Calculated properties

TiIr (Cmcm) was studied in r2SCAN, where its occupation n_3d per Ti atom equals 2.8, its titanium 3d band centre (filled states only, Fermi level at zero) equals -3.00 eV, its occupation n_5d per Ir atom equals 8.0 and its iridium 5d band centre (filled states only, Fermi level at zero) equals -3.74 eV.

ZrTiMn2Ge2 (P-62m) was studied in r2SCAN, where its largest local moment equals 3.44 μ_B, its μ_0M_s equals 0.65 T, its abs((N_↑ − N_↓)/(N_↑ + N_↓)) at E_F equals 6 % and its energy gain of the FM state over the most stable alternative spin configuration equals 109 meV per magnetic atom.